Calculated properties

Sc₂Pd₃PtGa₂ [Pmc2₁] was studied in r2SCAN meta-GGA, where its cell volume V (Z = 2) equals 272.0 Å³ and its volume per atom equals 17.00 Å³.
Within PET-OMat-S (machine-learned potential), Ca₆PdBi₂ [P-62m] is found to have a cell volume V (Z = 1) of 285.4 Å³ and a volume per atom of 31.71 Å³.
Within DFT (PBEsol), B1-MoN [Fm-3m] is found to have a cell volume V (8 atoms) of 79.23 Å³.
Pb₄C₃Ge [Amm2] was studied in DFT (PBE), where its cell volume V (Z = 2) equals 362.8 Å³.